Calculated properties

At the Boltzmann equation in r²SCAN+rVV10 level, LaSeBr (space group Pca21) shows an average lattice thermal conductivity at room temperature from the Boltzmann transport equation with r2SCAN of 1.26 W m⁻¹ K⁻¹.
At the vdW-DF level, a sheet of brucite-type FeH2O2 (1 layer) shows a cleavage energy of 0.5 J m-2.
According to HSE06, of the electrons alone, at long wavelengths, BeNaSb (space group #194) has a Δn of 0.455 and a refraction index of 2.904.
According to DFT-r2SCAN, As3CdKO6 (space group #143) has a ΔH_f of -1.4 eV/atom.
At the r²SCAN, from the optical spectrum level, AlCuLi (space group #62) (wavelength: 633, thickness: 10) shows a free-carrier plasma energy of 6.62 eV.
According to phonons alone in PBEsol, at 300 K, AlB2-type MgB2 (space group P6/mmm) has an electron λ_mfp(300 K) of 19.5 nm.
At the DFT-r2SCAN level, Li2PtSn (space group #216) shows a crystal density of 8.67 g/cm3, a decomposition energy (negative if stable) of -56 meV/atom, a cohesive energy of 3.69 eV/atom and a DOS at the Fermi level of 0.32 per eV per atom.
At the phonons alone in r²SCAN, at 300 K level, ordered SrMg1.5Cd0.5 (space group #166) shows an electron mean free path λ at room temperature (r2SCAN) of 7.9 nm.